Computed values

Task: estimate the PET-MAD-S 1.6 (machine-learned potential) result for Se [Pmma] (remark: doubtful: it relaxed to a cell whose proportions differ from the given one's by over 8%).
Answer: unit cell volume (4 atoms) 99.88 Å³